crystal	symmetry	functional	remark	result
Fe2Pt3Ni	P2/m	MACE-MPA-0 (machine-learned potential)	-	unit cell volume (6 atoms) 83.29 Å³; volume per atom 13.88 Å³
HfVO<sub>4</sub>	I4<sub>1</sub>md	r2SCAN	-	conventional cell volume (Z = 4) 266.7 Å³
Ba<sub>2</sub>ZrNbO<sub>6</sub>	P4/mmm	PBEsol	-	cell volume V (Z = 1) 141.6 Å³
ZrHf2Mo	P4/mmm	LDA	-	volume of the unit cell (4 atoms) 76.80 Å³; volume per atom 19.20 Å³
Li<sub>4</sub>ScIn<sub>3</sub>Te<sub>8</sub>	C2/m	PBEsol	-	cell volume 834.0 Å³; number of formula units Z 2
Sr2SnS3	C2/m	r2SCAN	-	volume of the conventional unit cell 645.5 Å³; number of formula units Z 4
CaAgCoF<sub>6</sub>	Pca2<sub>1</sub>	r2SCAN+U	-	unit-cell volume (Z = 4) 464.0 Å³
InAl<sub>3</sub>BP<sub>5</sub>	Cm	HSE06	-	volume of the conventional unit cell (Z = 2) 386.1 Å³
AlB3N4	Imm2	GFN1-xTB (tight binding)	doubtful: it relaxed to a cell whose proportions differ from the given one's by over 8%	unit-cell volume (Z = 2) 184.8 Å³
double perovskite Cs2AgInF6	Fm-3m	LDA	-	conventional cell volume (Z = 4) 687.5 Å³; volume per atom 17.19 Å³
ThSF<sub>2</sub>	Pmmn	HSE06	-	cell volume 129.2 Å³; number of atoms in the cell 8
WGeO<sub>4</sub>	P2/c	PET-OMat-S (machine-learned potential)	-	cell volume 174.0 Å³; number of atoms in the cell 12
Pb2AlTaO6	P4/mmm	revTPSS	-	cell volume 123.1 Å³; number of atoms in the cell 10
W<sub>2</sub>TaReS<sub>8</sub>	P-6m2	LDA	-	conventional cell volume (12 atoms) 207.7 Å³
LaInS<sub>3</sub>	Pnma	PBEsol	-	unit cell volume (20 atoms) 456.1 Å³
CaLaZn<sub>4</sub>	Imm2	HSE06	-	unit-cell volume (12 atoms) 269.7 Å³; volume per atom 22.47 Å³